| Formula | Space group | Functional | Result |
|---|---|---|---|
| Y2Pt4GaAl | P-3m1 | r2SCAN | plasma frequency 4.87 eV; rms Fermi velocity 5.91 ×10⁵ m/s; resistivity times mean free path 13.6 ×10⁻¹⁶ Ω m²; lowest plasma frequency 4.08 eV; highest plasma frequency 5.23 eV; resistivity times mean free path along best axis 12.5 ×10⁻¹⁶ Ω m² |
| tetragonal ordered SrPd2Sb1.5As0.5 | P-4m2 | r2SCAN | plasma frequency 3.95 eV; rms Fermi velocity 5.63 ×10⁵ m/s; resistivity times mean free path 19.9 ×10⁻¹⁶ Ω m²; lowest plasma frequency 2.20 eV; highest plasma frequency 4.59 eV; resistivity times mean free path along best axis 15.1 ×10⁻¹⁶ Ω m² |
| tetragonal Ba9In4H | I4/m | r2SCAN | plasma frequency 1.45 eV; rms Fermi velocity 1.65 ×10⁵ m/s; resistivity times mean free path 42.9 ×10⁻¹⁶ Ω m²; lowest plasma frequency 1.40 eV; highest plasma frequency 1.48 eV; resistivity times mean free path along best axis 42.4 ×10⁻¹⁶ Ω m² |
| orthorhombic Ca3SbP | Pmma | r²SCAN+rVV10 | plasma frequency 0.33 eV; rms Fermi velocity 2.44 ×10⁵ m/s; lowest plasma frequency 0.18 eV; highest plasma frequency 0.39 eV; resistivity times mean free path along best axis 943 ×10⁻¹⁶ Ω m² |
| SrTaRuAs2 | I-4m2 | r2SCAN | plasma frequency 2.78 eV; rms Fermi velocity 3.44 ×10⁵ m/s; resistivity times mean free path 23.4 ×10⁻¹⁶ Ω m²; lowest plasma frequency 1.22 eV; highest plasma frequency 3.30 eV; resistivity times mean free path along best axis 17.1 ×10⁻¹⁶ Ω m² |
| hexagonal La3S5 | P6_3/mcm | r2SCAN | plasma frequency 2.93 eV; rms Fermi velocity 11.3 ×10⁵ m/s; resistivity times mean free path 64.1 ×10⁻¹⁶ Ω m²; lowest plasma frequency 0.16 eV; highest plasma frequency 5.08 eV; resistivity times mean free path along best axis 21.4 ×10⁻¹⁶ Ω m² |
| NbZn4 | Imma | r2SCAN | plasma frequency 3.37 eV; rms Fermi velocity 3.96 ×10⁵ m/s; resistivity times mean free path 19.3 ×10⁻¹⁶ Ω m²; lowest plasma frequency 2.73 eV; highest plasma frequency 3.95 eV; resistivity times mean free path along best axis 15.0 ×10⁻¹⁶ Ω m² |
| orthorhombic Sr3Au8Sn3 | Pnnm | r2SCAN | plasma frequency 3.04 eV; rms Fermi velocity 5.35 ×10⁵ m/s; resistivity times mean free path 29.8 ×10⁻¹⁶ Ω m²; lowest plasma frequency 2.05 eV; highest plasma frequency 4.06 eV; resistivity times mean free path along best axis 17.3 ×10⁻¹⁶ Ω m² |
| Fe4RhPd5 | C2/m | r2SCAN | plasma frequency 5.23 eV; rms Fermi velocity 4.18 ×10⁵ m/s; resistivity times mean free path 11.2 ×10⁻¹⁶ Ω m²; lowest plasma frequency 5.04 eV; highest plasma frequency 5.33 eV; resistivity times mean free path along best axis 9.22 ×10⁻¹⁶ Ω m² |
| orthorhombic Mn2Pd5Si | Pbam | r2SCAN | plasma frequency 2.94 eV; rms Fermi velocity 4.69 ×10⁵ m/s; resistivity times mean free path 29.1 ×10⁻¹⁶ Ω m²; lowest plasma frequency 2.72 eV; highest plasma frequency 3.08 eV; resistivity times mean free path along best axis 25.5 ×10⁻¹⁶ Ω m² |
| tetragonal Sr2PdAu4Sn3 | P-4m2 | r2SCAN | plasma frequency 4.66 eV; rms Fermi velocity 7.03 ×10⁵ m/s; resistivity times mean free path 16.4 ×10⁻¹⁶ Ω m²; lowest plasma frequency 3.45 eV; highest plasma frequency 5.16 eV; resistivity times mean free path along best axis 13.3 ×10⁻¹⁶ Ω m² |
| monoclinic Pd5As | C2/m | r2SCAN | plasma frequency 3.51 eV; rms Fermi velocity 3.83 ×10⁵ m/s; resistivity times mean free path 16.0 ×10⁻¹⁶ Ω m²; lowest plasma frequency 3.34 eV; highest plasma frequency 3.72 eV; resistivity times mean free path along best axis 14.6 ×10⁻¹⁶ Ω m² |
| tetragonal CePd2Al2 | P4/nmm | r2SCAN | plasma frequency 4.17 eV; rms Fermi velocity 4.19 ×10⁵ m/s; resistivity times mean free path 12.6 ×10⁻¹⁶ Ω m²; lowest plasma frequency 2.55 eV; highest plasma frequency 4.77 eV; resistivity times mean free path along best axis 9.67 ×10⁻¹⁶ Ω m² |
| monoclinic Ba4EuPd3O12 | C2/m | r2SCAN | plasma frequency 0.27 eV; rms Fermi velocity 0.71 ×10⁵ m/s; resistivity times mean free path 520 ×10⁻¹⁶ Ω m²; lowest plasma frequency 0.18 eV; highest plasma frequency 0.38 eV; resistivity times mean free path along best axis 301 ×10⁻¹⁶ Ω m² |
| hexagonal Au2InGa2 | P6_3/mmc | r2SCAN | plasma frequency 6.44 eV; rms Fermi velocity 9.96 ×10⁵ m/s; resistivity times mean free path 12.6 ×10⁻¹⁶ Ω m²; lowest plasma frequency 4.53 eV; highest plasma frequency 7.21 eV; resistivity times mean free path along best axis 10.2 ×10⁻¹⁶ Ω m² |
| tetragonal Sr2Pt3ZnAs4 | P-4m2 | r2SCAN | plasma frequency 3.95 eV; rms Fermi velocity 7.19 ×10⁵ m/s; resistivity times mean free path 23.8 ×10⁻¹⁶ Ω m²; lowest plasma frequency 2.26 eV; highest plasma frequency 4.57 eV; resistivity times mean free path along best axis 18.2 ×10⁻¹⁶ Ω m² |